Computed values

Compound & Space group & Functional & Result \\
\hline
Mn2Fe4Ge2C & Fmmm & DFT (r2SCAN) & Mn-site V$_{zz}$ -9.31 ×10²¹ V/m²; EFG asymmetry (Mn) 0.20; magnitude of C$_Q$(Mn) 74.3 MHz; highest pure quadrupole resonance frequency of manganese 22.1 MHz; Ge-site V$_{zz}$ -3.70 ×10²¹ V/m²; EFG asymmetry (Ge) 0.62 \\
LaYPt$_4$Sn$_2$ & No. 187 & DFT (r2SCAN) & Sn-site V$_{zz}$ 15.7 ×10²¹ V/m²; EFG asymmetry (Sn) 0.00 \\
Ba$_2$YMoO$_6$ & No. 12 & r²SCAN+U & Ba-site V$_{zz}$ 2.77 ×10²¹ V/m²; EFG asymmetry (Ba) 0.86; magnitude of C$_Q$(Ba) 15.8 MHz; highest pure quadrupole resonance frequency of barium 8.82 MHz; Y-site V$_{zz}$ 3.15 ×10²¹ V/m²; EFG asymmetry (Y) 0.06 \\
CaFe$_2$(P$_2$O$_7$)$_2$ & No. 2 & r²SCAN+U & Ca-site V$_{zz}$ 4.21 ×10²¹ V/m²; EFG asymmetry (Ca) 0.62; magnitude of C$_Q$(Ca) 4.15 MHz; highest pure quadrupole resonance frequency of calcium 0.854 MHz \\
Mg4ZnIn4 & I4/mmm & DFT (r2SCAN) & Mg-site V$_{zz}$ -0.08 ×10²¹ V/m²; EFG asymmetry (Mg) 0.59; magnitude of C$_Q$(Mg) 0.387 MHz; highest pure quadrupole resonance frequency of magnesium 0.110 MHz; Zn-site V$_{zz}$ -1.63 ×10²¹ V/m²; EFG asymmetry (Zn) 0.00 \\
KTlCaBr6 & P-31c & r²SCAN+rVV10 & K-site V$_{zz}$ -0.127 ×10²¹ V/m²; EFG asymmetry (K) 0.00; magnitude of C$_Q$(K) 0.186 MHz; highest pure quadrupole resonance frequency of potassium 0.093 MHz; Tl-site V$_{zz}$ -1.18 ×10²¹ V/m²; EFG asymmetry (Tl) 0.00 \\
La$_5$Sn$_2$Si & No. 55 & DFT (r2SCAN) & Sn-site V$_{zz}$ 4.45 ×10²¹ V/m²; EFG asymmetry (Sn) 0.64; Si-site V$_{zz}$ 2.90 ×10²¹ V/m²; EFG asymmetry (Si) 0.24 \\
Ba2Ag2Au4Al & I4/mmm & DFT (r2SCAN) & Ba-site V$_{zz}$ 0.38 ×10²¹ V/m²; EFG asymmetry (Ba) 0.00; magnitude of C$_Q$(Ba) 2.15 MHz; highest pure quadrupole resonance frequency of barium 1.08 MHz; Ag-site V$_{zz}$ -5.11 ×10²¹ V/m²; EFG asymmetry (Ag) 0.00 \\
La$_2$GeAt$_2$ & No. 166 & r²SCAN+rVV10 & La-site V$_{zz}$ -0.25 ×10²¹ V/m²; EFG asymmetry (La) 0.00; magnitude of C$_Q$(La) 1.23 MHz; highest pure quadrupole resonance frequency of lanthanum 0.263 MHz; Ge-site V$_{zz}$ 0.46 ×10²¹ V/m²; EFG asymmetry (Ge) 0.00 \\
Bi$_2$GeS$_4$ & No. 62 & r²SCAN+rVV10 & Ge-site V$_{zz}$ -11.6 ×10²¹ V/m²; EFG asymmetry (Ge) 0.04; magnitude of C$_Q$(Ge) 54.9 MHz; highest pure quadrupole resonance frequency of germanium 9.14 MHz \\
K6SbO5Br & F-43m & r²SCAN+rVV10 & K-site V$_{zz}$ 4.74 ×10²¹ V/m²; EFG asymmetry (K) 0.03; magnitude of C$_Q$(K) 6.92 MHz; highest pure quadrupole resonance frequency of potassium 3.46 MHz; Sb-site V$_{zz}$ 0.00 ×10²¹ V/m²; Br-site V$_{zz}$ 0.00 ×10²¹ V/m² \\
CrPd14Bi & P4/mmm & DFT (r2SCAN) & Cr-site V$_{zz}$ 1.06 ×10²¹ V/m²; EFG asymmetry (Cr) 0.00; magnitude of C$_Q$(Cr) 3.85 MHz; highest pure quadrupole resonance frequency of chromium 1.92 MHz; Bi-site V$_{zz}$ -5.34 ×10²¹ V/m²; EFG asymmetry (Bi) 0.00 \\
Hf$_2$CoGe$_2$ & No. 12 & DFT (r2SCAN) & Co-site V$_{zz}$ -4.24 ×10²¹ V/m²; EFG asymmetry (Co) 0.33; magnitude of C$_Q$(Co) 43.1 MHz; highest pure quadrupole resonance frequency of cobalt 9.13 MHz \\
Nb$_2$Cr$_4$Ga$_3$C$_3$ & No. 15 & DFT (r2SCAN) & Nb-site V$_{zz}$ -1.41 ×10²¹ V/m²; EFG asymmetry (Nb) 0.28; magnitude of C$_Q$(Nb) 10.9 MHz; highest pure quadrupole resonance frequency of niobium 1.80 MHz \\
ordered Ba$_{0.5}$Sr$_{0.5}$Sb$_2$ & No. 6 & r²SCAN+rVV10 & Ba-site V$_{zz}$ 2.82 ×10²¹ V/m²; EFG asymmetry (Ba) 0.38; magnitude of C$_Q$(Ba) 16.1 MHz; highest pure quadrupole resonance frequency of barium 8.24 MHz; Sr-site V$_{zz}$ 1.83 ×10²¹ V/m²; EFG asymmetry (Sr) 0.13 \\
Ca$_3$GeBr$_8$ & No. 166 & r²SCAN+rVV10 & Ca-site V$_{zz}$ 0.84 ×10²¹ V/m²; EFG asymmetry (Ca) 0.01; magnitude of C$_Q$(Ca) 0.833 MHz; highest pure quadrupole resonance frequency of calcium 0.179 MHz; Ge-site V$_{zz}$ 0.57 ×10²¹ V/m²; EFG asymmetry (Ge) 0.00 \\